DFT results

MgRh6Ge3P [P-6m2, #187] by derived from VASP (r2SCAN) and from the RPA on formation and cohesion (on r2SCAN's orbitals) -> discrepancy in energy of formation between the random-phase approximation and the exchange-correlation functional 0.039 eV/atom
hexagonal tantalum disilicide by derived from our DFT code (r2SCAN) and from the RPA on formation and cohesion (on r2SCAN's orbitals) -> discrepancy in energy of formation between the random-phase approximation and the exchange-correlation functional 0.02 eV/atom